First-principles data

According to r²SCAN, TaCrNi6 (No. 25) has a calculated E_g (with SOC) of 0.00 eV.
At the HSE06 level, a defect pair of Mg replacing Ti and Al replacing Ti (Mg_Ti–Al_Ti) in rutile titanium dioxide (remark: sensitive to the host's soft mode) shows a binding energy E_b (E_F at midgap, isolated defects minus complex) of 0.11 eV, a binding energy E_b (Fermi level at the host's own trapped electron's level, isolated defects minus complex) of 0.11 eV and a binding energy E_b (neutral defects, isolated defects minus complex) of 0.71 eV.
At the LDA level, the (0 1 0) surface of ordered Rb0.2Na0.8I (No. 12) (6.9 Å film) shows a CBM depth below vacuum of 2.34 eV.
At the PBEsol level, LaPo (lanthanum polonide) (No. 225) shows a calculated energy gap of 0.00 eV.
According to the study of a defect (r2SCAN+rVV10, against HSE06's band edges), interstitial H in Cu2BeSiTe4 (Pmn21) has an E_form (mid-gap Fermi level, growth conditions favoring the defect) of 1.41 eV.
According to r²SCAN, Hf2Se3 (No. 11) has a small-sphere absorption in water over the 400–700 nm range of 13 μm²/μm³ and a small-sphere absorption in water over the 700–1350 nm range of 9.5 μm²/μm³.
At the r2SCAN and r2SCAN+rVV10 level, BaAg2SiSe3S (No. 1) shows a static dielectric constant ε_0 of 11.6.
At the r²SCAN level, BaNiZn2 (No. 63) shows an atomic volume of 21.5 A^3/atom.